Computed values

| Crystal | Space group | System | Functional | Remark | Result |
|---|---|---|---|---|---|
| Pd8Cu2Sb | C2/m | - | DFT (r2SCAN) | - | heat of formation -0.20 eV atom⁻¹ |
| Al3 Cu1 Mn2 | P4/mmm | double counting: fixed, bands: pbesol, kelvin: 600 | PBEsol+DMFT at 600 K with a fixed double counting | - | relative DMFT spectral weight of the magnetic ions at the poorer gap edge (taken as 0 for no gap or a gap set by a wide band) 0.00 % |
| Co3 Ge1 Ni1 Si3 | R3 | - | DFT (PBEsol) | - | C33 364.8 GPa; C44 96.55 GPa; VRH Poisson's ratio 0.294; longitudinal sound velocity v_l (polycrystalline) 6.943 km s⁻¹; transverse wave speed c_T in a polycrystalline solid 3.750 km s⁻¹; Debye characteristic temperature from elastic data 560.1 K |
| K1 O2 Y1 | R-3m | - | DFT (r2SCAN) | - | vib. free energy (50 K) 49 meV/atom; vib. free energy (100 K) 47 meV/atom; vib. free energy (200 K) 36 meV/atom; vib. free energy (298 K) 15 meV/atom; vib. free energy (600 K) -87 meV/atom; vib. free energy (1000 K) -281 meV/atom |
| LiBSe2 | I-42d | - | SOGGA11 | - | volume per atom 16.6 A^3/atom |
| Ga1 N1 V3(130) surface | Cmcm | - | DFT (r2SCAN) | - | surface energy 1.77 J m-2 |
| β-molybdenum digermanide | I4/mmm | - | r²SCAN with spin–orbit coupling | The undoped crystal's own electrons and holes change the coefficient by 10 μV/K or more up to 10²⁰ per cm³ at 300 K, up to 10²¹ at 600 K and up to 10²¹ at 900 K, and the second set's often at heavier doping and lower temperature too. Those values, of which some even have their sign reversed, hang on the overlap, and on giving electrons and holes the same relaxation time. HSE06 gives these bands no gap | undoped electrical conductivity over relaxation time at room temperature 96 ×10¹⁸ per Ω m s; undoped electrical conductivity over relaxation time at 600 K 100 ×10¹⁸ per Ω m s; undoped electrical conductivity over relaxation time at 900 K 120 ×10¹⁸ per Ω m s |
| NiU3O10 | P-1 | at 600 K | r²SCAN+U | - | lattice thermal conductivity κ_L in the a direction 2.6 W/(m K); LTC along the b-axis 2.8 W/(m K); lattice thermal conductivity along the c axis 2.3 W/(m K) |
| Cr1 Ni1 Si1 | Cmcm | - | DFT (r2SCAN) | - | largest atomic magnetic moment 3.05 Bohr magnetons; net magnetization 0.00 T; spin polarization ratio at the Fermi energy (absolute value) 0.00 %; energy gain of the FM state over the most stable alternative spin configuration -350.3 meV per magnetic atom |
| K3 La1 Nd2 O6 | C2/m | - | DFT (r2SCAN) | - | heat of formation -2.84 eV atom⁻¹ |
| C1 Si3 | P-4m2 | - | DFT (r2SCAN) | - | volume per atom 14.7 A^3/atom |
| Ba1 In4 Te7 | Pmn2_1 | - | r²SCAN with spin–orbit coupling | - | hole-band spin splitting 0.00 meV; valence-band spin-splitting constant 0.10 eV Å; conduction-electron spin splitting 23 meV; conduction-band spin-splitting coefficient α 0.28 eV Å |
| Lu3 Mg1 O1 | Pm-3m | - | hybrid DFT (HSE06) | - | transverse wave speed c_T in a polycrystalline solid 2.398 km s⁻¹; Debye characteristic temperature from elastic data 286.4 K |
| Al4 In1 N8 Sc3 | Pm | point defect O_N (site 3 of 8), with 4.17% oxygen | DFT (PBEsol) | doubtful | total magnetization of the cell 0.333 Bohr magnetons; largest local magnetic moment (spin contribution) 0.034 Bohr magnetons |
| O8 P2 Ra1 U1 | C2/c | - | hybrid DFT (HSE06) | - | calculated direct band gap 3.36 eV |
| Ca(OH)Cl | P63mc | Li on Ca's site | hybrid DFT (HSE06) | - | transition level (+/−) above E_v 1.32 eV; transition level (+/−) below E_c 5.57 eV |